Calculated properties

monoclinic CuSnBr3 in C2/m, monoclinic
functional: r²SCAN+rVV10
conventional cell volume: 564.6 Å³
number of formula units Z: 4
volume per atom: 28.23 Å³

tetragonal Hf2RuPdP2 in P-4m2, tetragonal
functional: r2SCAN meta-GGA
conventional cell volume (6 atoms): 105.5 Å³

tetragonal Pd4CuGaAs in P4/mmm, tetragonal
functional: DFT (PBEsol)
conventional cell volume (Z = 1): 103.2 Å³

cubic Sc3Ni20P6 in Fm-3m, cubic
functional: r2SCAN meta-GGA
conventional cell volume: 1350 Å³
number of formula units Z: 4

SrMgAg5 in I-4m2
functional: r2SCAN meta-GGA
conventional cell volume: 289.5 Å³
number of formula units Z: 2

GaAlAs2 in R-3m
functional: PET-OMAD-S (machine-learned potential)
conventional cell volume (hexagonal axes, 12 atoms): 221.1 Å³

hexagonal MoAl5 in P6322, hexagonal
functional: DFT (PBE)
conventional cell volume (12 atoms): 185.7 Å³

trigonal In3Ga5N8 in P3m1, trigonal
functional: r2SCAN meta-GGA
conventional cell volume: 207.5 Å³
number of atoms in the cell: 16

tetragonal Mg2Sc2Cu in I4/mmm, tetragonal
functional: PET-OMAD-S (machine-learned potential)
conventional cell volume: 202.8 Å³
number of atoms in the cell: 10

tetragonal MnCu in P4/mmm, tetragonal
functional: r2SCAN meta-GGA
conventional cell volume (Z = 1): 25.87 Å³
volume per atom: 12.94 Å³

triclinic MoWV8 in P-1, triclinic
functional: SG4
conventional cell volume: 135.3 Å³
number of atoms in the cell: 10
volume per atom: 13.53 Å³

monoclinic La6Sc2Mg in C2/m, monoclinic
functional: r2SCAN meta-GGA
conventional cell volume (18 atoms): 589.7 Å³

triclinic Dy(IO3)3·2H2O in P-1, triclinic
functional: r²SCAN+rVV10
conventional cell volume (Z = 2): 465.9 Å³

tetragonal ZnAt2 in P42/nmc, tetragonal
functional: DFT-LDA
conventional cell volume: 222.8 Å³
number of atoms in the cell: 6
volume per atom: 37.13 Å³

cubic Ra2MgNpO6 in Fm-3m, cubic
functional: r²SCAN+U
conventional cell volume: 608.4 Å³
number of formula units Z: 4

orthorhombic chromium monoboride
functional: MACE-MPA-0 (machine-learned potential)
conventional cell volume (Z = 4): 65.99 Å³